We ran DFT-r2SCAN on AuCuS<sub>2</sub>Se<sub>2</sub> in No. 11 and found that its energy spacing of the two uppermost valence bands is 0.10 eV.